AlVCo [I4mm] by GGA-PBEsol => unit cell volume (Z = 2) 72.77 Å³
KAsSe$_2$ [C2/c] by r²SCAN+rVV10 => unit cell volume 495.2 Å³, number of atoms in the cell 16, volume per atom 30.95 Å³
In4Al3Sb6As [R3m] by GGA-PBEsol => unit cell volume (hexagonal axes, 42 atoms) 1314 Å³
NiIrBe3 [I4mm] by r²SCAN => unit cell volume (10 atoms) 95.60 Å³
NbPt [Pmma] by PET-OMat-S (machine-learned potential) => unit cell volume (Z = 2) 66.31 Å³
Ba$_3$NBi [Pm$\bar{3}$m] by GGA-PBEsol => unit cell volume (Z = 1) 163.5 Å³
CuRb$_4$CsSb$_2$ [R$\bar{3}$m] by r²SCAN => unit cell volume (hexagonal axes) 979.3 Å³, number of atoms in the cell 24
CrMoO4 [Cmmm] by HSE => unit cell volume (24 atoms) 247.4 Å³, volume per atom 10.31 Å³
Ce$_3$LaRb$_4$Te$_8$ [R$\bar{3}$m] by r²SCAN+rVV10 => unit cell volume (hexagonal axes, Z = 3) 1916 Å³
wurtzite CdS by PET-MAD-S 1.6+D3(BJ) (machine-learned potential) => unit cell volume (4 atoms) 99.88 Å³
SnPbAg$_2$Se$_4$ [I$\bar{4}$] by PET-OMat-S (machine-learned potential) => unit cell volume (Z = 2) 502.3 Å³, volume per atom 31.39 Å³
BiSbS3 [C2] by r²SCAN+D4 => unit cell volume (20 atoms) 523.6 Å³